With DFT-HSE06, we obtain for Ca2Si (space group Fm-3m) a calculated direct gap Eg^dir of 1.06 eV. When Ca2Si (Pnma) is measured, the band gap is 0.9 eV (298 K, from conductivity slope or optical absorption edge, not stated which).
Calculations on a W interstitial defect in zinc-blende GeSi (in the growth that favours it most) with r²SCAN with HSE06 band edges yield a ΔHf (EF = E_VBM + Eg/2) of 4.84 eV.